First-principles data

| Crystal | Space group | System | Theory | Remark | Formation energy [eV] |
|---|---|---|---|---|---|
| In₄GaBAs₆ | P1 | neutral vacancy on the indium sublattice (V_In) (site 3 of 4), 36-atom cell, from the pure elements | r2SCAN meta-GGA | - | 3.04 |
| ScZrCoSi₂ | C2/m | neutral cobalt on the zirconium site (Co_Zr), 30-atom cell, from the pure elements | GGA-PBEsol | - | 2.92 |
| TaNb₅C₃ | R3 | neutral niobium on the tantalum site (Nb_Ta), 36-atom cell, from the pure elements | r2SCAN+SOC | - | 0.18 |
| Na₂CdSnO₄ | P2/m | neutral sodium on the tin site (Na_Sn), 32-atom cell, from the pure elements | HSE06 hybrid DFT | doubtful: it includes the strain energy of another functional's geometry | 6.63 |
| Cd3HgZn4S8 | Pm | neutral Cd vacancy (site 1 of 3), 32-atom cell, from the pure elements | r2SCAN+SOC | - | 4.09 |
| Fe2MnSi | Fm-3m | neutral Fe vacancy, Fe-rich | r2SCAN meta-GGA | - | 0.80 |
| Sr₂Ir₄InSb₃ | P4̄m2 | neutral vacancy on the iridium sublattice (V_Ir) (site 3 of 3), 40-atom cell, from the pure elements | r2SCAN-L | doubtful: it includes the strain energy of another functional's geometry | 0.39 |
| WPt₃ | Pmmn | neutral vacancy on the platinum sublattice (V_Pt) (site 2 of 2), 32-atom cell, W-rich | r2SCAN meta-GGA | - | 1.39 |